Simulation summary

Formula	Symmetry	System	Theory	Result
Sr3Mg7Ag2	R-3m	-	DFT (r2SCAN)	EFG V_zz (Ag) -3.64 ×10²¹ V/m²; asymmetry parameter η of the Ag EFG tensor 0.00
alpha-Ga4GeO8	-	H_i	DD-RSH-CAM	(1+/1-) transition level above the valence band 5.30 eV; (1+/1-) transition level below the conduction band 0.65 eV
monoclinic MnCe2O2Te2	C2/m	-	r²SCAN shifted to the HSE06 gap	calculated absorption edge offset above E_g 0.11 eV; lowest photon energy with direct absorption coefficient α_dir ≥ 10 μm⁻¹ 3.11 eV; linear absorption coefficient (direct transitions, 589 nm) 0.90 per μm; photovoltaic efficiency limit of a 0.5 μm film from direct optical transitions 18.4 %
monoclinic Ca4H8N2	Cm	-	DFT (r2SCAN)	mean atomic volume 11.7 Å³/atom